Computed values

compound; space group; method; result
ThPt3; Pm-3m; PBEsol; volume of the unit cell (4 atoms) 73.06 Å³
MoSn₂S₆; P3̄1m, #162; r²SCAN+rVV10; cell volume (Z = 1) 196.8 Å³
C24H28O11S2; C2; r²SCAN+rVV10; unit-cell volume (130 atoms) 1249 Å³
V₂Mo₅; C2/m, #12; MACE-MPA-0 (machine-learned potential); unit cell volume (14 atoms) 211.6 Å³